Calculated properties

| compound | space group | system | method | remark | energy of the pair relative to the two isolated defects [eV] |
|---|---|---|---|---|---|
| InAg8Te6 | P1 | middle pair | GGA-PBEsol | doubtful: the cells may differ in a second way, such as a distortion that only some of them made, so their differences needn't come from the stated change | -0.422 |
| In2Ga6AsSe7 | P1 | middle pair | PET-OMat-S+D3(BJ) (machine-learned potential) | - | 0.342 |